Computed values

## SrPd4Ga6 in P-6m2
phonons alone in r²SCAN, at 300 K results
r2SCAN electron mean free path at room temperature, including any spin-orbit correction: 7.4 nm
ρph(300 K): 21.17 μΩ·cm

## Ta3Mo5 in Immm
the Boltzmann equation for a metal (on r²SCAN's electron-phonon coupling, with PBEsol's spin-orbit correction) results
r2SCAN electron mean free path at room temperature, including any spin-orbit correction: 19.4 nm
phonon-limited electrical resistivity at room temperature (r2SCAN, including any spin-orbit correction): 5.16 μΩ·cm
r2SCAN resistivity of a square wire of width 8 nm at room temperature, including any spin-orbit correction: 13.4 μΩ·cm
τ_Drude (300 K, r2SCAN, SOC-corrected where applicable): 22.0 fs
resistivity anisotropy ρ_max/ρ_min: 1.91
ρel-ph (T = 300 K, lowest-resistivity direction): 4.33 μΩ·cm

## LaNi2Rh3 in P6/mmm
phonons alone in r²SCAN, at 300 K results
r2SCAN electron mean free path at room temperature, including any spin-orbit correction: 3.8 nm
phonon-limited electrical resistivity at room temperature (r2SCAN, including any spin-orbit correction): 25.18 μΩ·cm